Calculated properties

Crystal & Space group & System & Method & Remark & Result \\
\hline
Cu$_2$GdO$_4$Tb & P-3m1 & - & HSE & 4f levels left out & theoretical bandgap energy 3.92 eV \\
VPd$_2$Pt & P4/mmm & -2.4% biaxial strain in the (100) plane & r²SCAN & - & lowest zone-centre optic mode frequency (negative when imaginary) 115.0 cm⁻¹ \\
Si3As4 & C2/m & - & r²SCAN & - & magnetization M 0.00 Bohr magnetons per atom \\
Cs$_2$LaPuSe$_4$ & P2/m & - & r2SCAN+rVV10 & - & theoretical smallest direct gap 0.80 eV; bandgap calculated with spin–orbit coupling (SOC) 0.62 eV \\
Ti$_2$Sb$_2$TeSe & Imm2 & - & HSE & doubtful: it includes the strain energy of another functional's geometry & heat of formation -0.65 eV per atom \\
Ba$_2$CaAs$_2$ & Cmc2$_1$ & - & GGA-PBEsol & - & theoretical minimum direct band gap 0.840 eV \\
cesium europium chloride & Pm-3m & - & r2SCAN+rVV10 & - & convex hull distance ΔE$_{hull}$ 17 meV atom⁻¹; cohesive energy per atom 4.04 eV per atom; crystallographic density D$_x$ 3.74 g/cc \\
Mn$_2$GeWO$_6$ & P-1 & - & HSE & - & maximum on-site magnetic moment 4.13 μ_B; J$_s$ 0.00 T; energy change from FM to the most stable non-FM ordering -42 meV per magnetic atom \\
SnHg3S4 & I-42m & - & LDA & - & heat of formation -0.32 eV per atom \\
TiNb4Rh5 & P4/mmm & - & r²SCAN & - & width of the hyperbolic frequency range 0.00 eV; mean imaginary dielectric constant ε₂ due to interband transitions at wavelengths of 800 to 2500 nm 36 \\
Na2Te2O5 & C2/c & Cl on O's site, site 8f at 0.15 0.5 0.25 & r2SCAN with HSE06 band edges & - & no. of unpaired electrons for defect charge +1 0.00; no. of unpaired electrons for defect charge 0 1; no. of unpaired electrons for defect charge -1 0.00 \\
CrIr3 & Pm-3m & -0.75% biaxial strain in the (110) plane & r²SCAN & - & lowest zone-centre optic mode frequency (negative when imaginary) 128.6 cm⁻¹ \\